Calculated properties

Compound & Symmetry & Functional & Remark & Result \\
\hline
Cu2HgSnTe3Se & Cm & HSE06 + SOC & - & undoped Seebeck coefficient α at 300 K (scattering rate ∝ DOS) -273 μV/K; undoped Seebeck coefficient α at 600 K (scattering rate ∝ DOS) -193 μV/K; undoped Seebeck coefficient α at 900 K (scattering rate ∝ DOS) -153 μV/K \\
Ga2AlTe3 & C2/m & r²SCAN + SOC & - & undoped Seebeck coefficient α at 900 K (scattering rate ∝ DOS) 218 μV/K \\
cubic silver phosphate & - & HSE06 + SOC & - & undoped Seebeck coefficient α at 900 K (scattering rate ∝ DOS) -978 μV/K \\
monoclinic copper aluminum ditelluride & Pm & HSE06 + SOC & - & undoped Seebeck coefficient α at 600 K (scattering rate ∝ DOS) 183 μV/K \\
hexagonal strontium hydride & P6$_{3}$/mmc & r²SCAN + SOC & - & undoped Seebeck coefficient α at 900 K (scattering rate ∝ DOS) 617 μV/K \\
monoclinic BiO$_{4}$Y & P2$_{1}$/c & r²SCAN + SOC & The undoped crystal's own electrons and holes change the coefficient by 10 μV/K or more up to 10¹⁸ per cm³ at 900 K, and the second set's often at heavier doping and lower temperature too. Those values hang on the gap, and on giving electrons and holes the same relaxation time. r2SCAN usually makes a gap too narrow. HSE06 gives these bands a gap of 2.29 eV; The holes are so heavy that they may hop rather than move in bands, which the calculation assumes & undoped Seebeck coefficient α at 900 K (scattering rate ∝ DOS) -747 μV/K \\
Ba2HfSe4 & I4/mmm & r²SCAN + SOC & The undoped crystal's own electrons and holes change the coefficient by 10 μV/K or more up to 10¹⁸ per cm³ at 600 K and up to 10¹⁹ at 900 K, and the second set's often at heavier doping and lower temperature too. Those values, of which some even have their sign reversed, hang on the gap, and on giving electrons and holes the same relaxation time. r2SCAN usually makes a gap too narrow. HSE06 gives these bands a gap of 1.12 eV & undoped Seebeck coefficient α at 600 K (scattering rate ∝ DOS) -697 μV/K; undoped Seebeck coefficient α at 900 K (scattering rate ∝ DOS) -478 μV/K \\
cubic HPd$_{3}$Tl & Pm$\bar{3}$m & HSE06 + SOC & - & undoped Seebeck coefficient α at 300 K (scattering rate ∝ DOS) 6 μV/K; undoped Seebeck coefficient α at 600 K (scattering rate ∝ DOS) 12 μV/K; undoped Seebeck coefficient α at 900 K (scattering rate ∝ DOS) 17 μV/K \\